| formula | theory | energy of segregation [eV] |
|---|---|---|
| aluminum–yttrium alloy (Y content: 0.1%, grain size: 200 nm, boundary type: Σ5(310)) | DFT (PBE) | -1.41 |